Within r2SCAN meta-GGA, a neutral Ge monovacancy in chalcopyrite CaGeN2 (Ge-rich) is found to have a net magnetic moment change Δμ of 0.0 μB. triclinic C12H14N4NiO6 in No. 2 was studied in r²SCAN+rVV10, where its CBM effective mass equals 1.80 m0.